First-principles data

Crystal  Space group  System  Theory  Remark  Result  experiment
Sr2CeIrO6  P21/c  -  DFT (r2SCAN)  -  5d orbital population per Ce atom (occupied states) 1.6; mean energy of the filled cerium 5d states measured from the Fermi level -4.45 eV; 4f orbital population per Ce atom (occupied states) 1.0; mean energy of the filled cerium 4f states measured from the Fermi level -2.58 eV; 5d orbital population per Ir atom (occupied states) 6.6; mean energy of the filled iridium 5d states measured from the Fermi level -3.71 eV  -
Pd₃Pt₂Cu₃  Immm, orthorhombic  -  DFT (r2SCAN)  -  average QTAIM charge of Pd -0.14 e; average QTAIM charge of Pt -0.25 e; average QTAIM charge of Cu 0.31 e  -
NaYb(BH₄)₄  C2/c, monoclinic  -  DFT (r2SCAN)  -  C44 4.5 GPa; C55 4.9 GPa; C66 1.6 GPa; C15 -0.1 GPa; C25 0.7 GPa; C35 -1.0 GPa  -
RbGa₃  I-4m2, tetragonal  300 K  DFT (r2SCAN)  -  intragrain lattice thermal conductivity along a for a grain size of 100 nm 1.1 W/mK; phonon thermal conductivity in the b direction inside one 100 nm grain 1.1 W/mK; intragrain lattice thermal conductivity along c for a grain size of 100 nm 1.2 W/mK  -
Nb₃MoS₈  R3m, rhombohedral  -  rVV10  -  wavenumber of the lowest-lying optical phonon at the Brillouin zone centre (negative if imaginary) 77.00 cm⁻¹  -
glassy Nb₀.₆₃Si₀.₂₄La₀.₁₃O₂.₂₅  -  -  r2SCAN+rVV10  a learned potential made the glass  density 4.11 g/cm^3  -
BaCd  Pm-3m, cubic  -  the RPA on formation and cohesion (on r2SCAN's orbitals)  -  RPA atomization energy per atom 1.72 eV/atom; RPA formation energy -0.311 eV/atom  -
BaSb₂Se₄  P2₁/c, monoclinic  interstitial H (Hᵢ)  r2SCAN+rVV10 with HSE06 band edges  -  E_ZPL (electron capture, initial charge 0) 1.00 eV; d_FC (electron capture, initial charge state 0) 0.33 eV; mean energy of the phonons coupled to electron capture by a center of charge 0 49 meV; classical barrier for nonradiative electron capture in the 0 charge state 0.34 eV; PL peak position for radiative electron capture by the 0 charge state 0.67 eV; full width at half maximum of the emission band at 300 K for electron capture at charge 0 0.35 eV  -
Mg₂Zn₂SnPbO₈  C2/m, monoclinic  -  SevenNet-l3i5 (machine-learned potential)  -  bulk modulus B_0 125 GPa  -
Sr₂NiTeO₆  P2₁/c, monoclinic  300 K  r2SCAN+U  -  κ_L 2.3 W/mK; k_L (no isotope scattering) 2.3 W/mK; lattice thermal conductivity at a grain size of 100 nm 2.0 W/mK; lattice heat diffusivity 0.87 mm²/s; volumetric specific heat at constant volume 2.66 MJ/(m³ K); heat-capacity-weighted relative anharmonic linewidth (% of phonon frequency) 3.0  -
α-alumina  R-3c, rhombohedral  complex formed by a Ga-for-Al substitution and interstitial O (Ga(Al)–Oᵢ)  PBE0  the host may rearrange around Ga_Al–O_i(+2)  E_b (Ga(Al)• + Oᵢ• → (Ga(Al)–Oᵢ)••, positive means attraction) 0.15 eV  -
La₂Mg₁₆Al  R3m, rhombohedral  -  DFT (r2SCAN)  -  La 5d contribution to N(E_F) in states per eV per La atom 0.86; La 4f contribution to N(E_F) in states per eV per La atom 0.079; Al 3p contribution to N(E_F) in states per eV per Al atom 0.28  -
LiAcOsH₆  P-6m2, hexagonal  -  DFT (r2SCAN)  -  density of states at the Fermi energy including spin-orbit interaction 0.04 per eV per atom  -
YWC2  Pnma  -  DFT (r2SCAN)  -  C11 400 GPa; C12 133 GPa; C13 138 GPa; C22 315 GPa; C23 150 GPa; C33 386 GPa  -
HfPb₂GeO₈  Cmm2, orthorhombic  lattice fixed to that of HfSn₂GeO₈  DFT (PBEsol)  -  wavenumber of the lowest-lying optical phonon at the Brillouin zone centre (negative if imaginary) -72.47 cm⁻¹  -
CrPd₉Al₂  P4/mmm, tetragonal  -  DFT (r2SCAN)  -  N(E_F) 0.75 per eV per atom  -
Ag2Zn3Al  C2/c  -  DFT (r2SCAN)  -  L* (CIELAB colour) 92; CIELAB a* (+ red, − green) 0.00; b* 2; C*_ab 2  -
In₂SSeTe  P2₁/m, monoclinic  -  r2SCAN+D3(BJ)  without LO-TO splitting  highest phonon wavenumber at q = 0 (without LO–TO splitting) 276 cm⁻¹  -
Pb₃(B₃O₇)(NO₃)  Pnma, orthorhombic  -  HSE06, corrected for spin-orbit coupling  -  calculated E_gap 4.32 eV  -
Sr₄N₂BrCl  R-3m, rhombohedral  -  DFT (r2SCAN)  -  d_NN(Sr–N) 2.62 Å; d_NN(Sr–Cl) 3.13 Å; d_NN(Sr–Br) 3.25 Å  -
K2CaThSe4  P2/m  -  r2SCAN+rVV10  -  root-mean-square displacement of thorium atoms along a at 298 K 0.087 Å; b-axis RMS displacement of Th at 298 K 0.078 Å; rms vibrational amplitude of thorium in the c direction at 298 K 0.094 Å; root-mean-square displacement of selenium atoms along a at 298 K 0.101 Å; b-axis RMS displacement of Se at 298 K 0.099 Å; rms vibrational amplitude of selenium in the c direction at 298 K 0.102 Å  -
BaTm₂NiO₅  Immm, orthorhombic  300 K  r2SCAN+U  -  κ_L 3.5 W/mK; k_L (no isotope scattering) 3.5 W/mK; lattice thermal conductivity at a grain size of 100 nm 2.8 W/mK; lattice heat diffusivity 1.3 mm²/s; volumetric specific heat at constant volume 2.62 MJ/(m³ K); heat-capacity-weighted relative anharmonic linewidth (% of phonon frequency) 4.8  -
Sr2Sb  I4/mmm  (100) surface, 12.4 Å film  DFT-LDA  doubtful: it includes the strain energy of another functional's geometry  γ_surf 0.60 J/m2  -
alpha″-Fe₈N  -  -  DFT (PBEsol)  -  resistivity ρ at 300 K 30.0 μΩ-cm  Fe8N (α''-martensite, bct, I4/mmm): resistivity = 30 μΩ cm (film)